crystal  symmetry  functional  result
LaAt₃  Cmcm, #63  rVV10  volume of the unit cell (Z = 4) 684.7 Å³; volume per atom 42.79 Å³
Ge₆S₂SeTe₃  C2/m, #12  PET-OMat-S (machine-learned potential)  volume of the unit cell (Z = 2) 576.4 Å³
SrCa3Sb8  Cm  vdW-DF-cx  volume of the unit cell 697.1 Å³; number of atoms in the cell 24
TiWS₂Te₂  P3m1, #156  optB88-vdW  volume of the unit cell (Z = 1) 137.0 Å³
BaRh₂Sb  R3̄m, #166  r2SCAN  volume of the unit cell (hexagonal axes) 296.7 Å³; number of formula units Z 3; volume per atom 24.73 Å³
Nb₃N  Pnma, #62  r2SCAN  volume of the unit cell 241.9 Å³; number of formula units Z 4
Er₂CdS₄ spinel  -  PBE0  volume of the unit cell (Z = 8) 1388 Å³; volume per atom 24.78 Å³
BiAlSe₃  R3c, #161  MACE-MPA-0 (machine-learned potential)  volume of the unit cell (hexagonal axes, Z = 6) 769.8 Å³